First-principles data

ILi (Fm-3m, no. 225) was studied in revPBE, where its unit cell volume equals 230.0 Å³, its number of formula units Z equals 4 and its volume per atom equals 28.75 Å³.

Within rVV10, PbS$_2$ (P6$_3$mc, no. 186) (remark: doubtful: it relaxed to a cell whose proportions differ from the given one's by over 8%) is found to have a unit cell volume (6 atoms) of 147.5 Å³.

Within DFT-LDA, ilmenite-type O$_3$SnZn (R-3, no. 148) is found to have a unit cell volume (hexagonal axes) of 335.3 Å³ and a number of formula units Z of 6.

Within r²SCAN, CaINSr (P-6m2, no. 187) is found to have a unit cell volume of 199.5 Å³ and a number of formula units Z of 2.

CdPbTe$_2$ (P3m1, no. 156) was studied in PET-OMAD-S (machine-learned potential), where its unit cell volume equals 158.7 Å³ and its number of atoms in the cell equals 4.

Br$_4$Cl$_2$Rb$_2$Zr (C2/m, no. 12) was studied in GGA-PBEsol, where its unit cell volume (Z = 2) equals 568.2 Å³.

HfSi$_4$Ti (F222, no. 22) was studied in r²SCAN, where its unit cell volume equals 361.1 Å³, its number of formula units Z equals 4 and its volume per atom equals 15.04 Å³.

Within PET-OMat-S (machine-learned potential), PdPt$_2$Y (Cmmm, no. 65) is found to have a unit cell volume (Z = 2) of 139.9 Å³.

Within r²SCAN, N$_5$Sc$_4$Y (R-3m, no. 166) is found to have a unit cell volume (hexagonal axes) of 360.5 Å³, a number of formula units Z of 3 and a volume per atom of 12.02 Å³.

Within GGA-PBEsol, Fe3Co5 (P3m1) is found to have a unit cell volume (8 atoms) of 82.04 Å³.

NbS2H (R3m) was studied in r2SCAN+D3(BJ), where its unit cell volume (hexagonal axes, 12 atoms) equals 179.1 Å³.

La2AgAl7 (P-4m2) was studied in PET-MAD-S 1.6 (machine-learned potential), where its unit cell volume equals 209.9 Å³ and its number of atoms in the cell equals 10.

CTi$_2$ (P-3m1, no. 164) was studied in MACE-MPA-0 (machine-learned potential), where its unit cell volume equals 39.78 Å³ and its number of atoms in the cell equals 3.

HfSi2GeO8 (Cmmm) was studied in r2SCAN+rVV10, where its unit cell volume equals 222.9 Å³ and its number of atoms in the cell equals 24.

Within WC, BaSBr (C2/m) is found to have a unit cell volume (Z = 4) of 389.4 Å³.

Within GGA-PBEsol, Hf$_4$NiSi (I422, no. 97) is found to have a unit cell volume (Z = 2) of 213.8 Å³.

ClNO$_3$ (P2$_1$2$_1$2$_1$, no. 19) was studied in r2SCAN+D4, where its unit cell volume equals 309.4 Å³, its number of atoms in the cell equals 20 and its volume per atom equals 15.47 Å³.

Within GGA-PBE, CoCrSi2 (P21) is found to have a unit cell volume (Z = 2) of 92.62 Å³.

Within RPBE+D3, B$_3$InP$_4$ (P-43m, no. 215) is found to have a unit cell volume of 118.9 Å³, a number of formula units Z of 1 and a volume per atom of 14.86 Å³.

KS (P-62m, no. 189) was studied in PET-OMAD-S (machine-learned potential), where its unit cell volume equals 355.4 Å³, its number of atoms in the cell equals 12 and its volume per atom equals 29.62 Å³.

C$_5$Nb$_2$Zr$_3$ (I4/mmm, no. 139) was studied in GGA-PBE, where its unit cell volume equals 245.7 Å³ and its number of atoms in the cell equals 20.

Mo15Os (Pm-3m) was studied in r²SCAN, where its unit cell volume equals 248.6 Å³ and its number of formula units Z equals 1.

Within rVV10, BiP$_3$S$_2$Te$_4$ (R3m, no. 160) is found to have a unit cell volume (hexagonal axes) of 775.5 Å³ and a number of atoms in the cell of 30.

FOTb (Cmme, no. 67) was studied in r²SCAN (remark: doubtful: the cell isn't fully relaxed), where its unit cell volume (Z = 4) equals 143.6 Å³ and its volume per atom equals 11.97 Å³.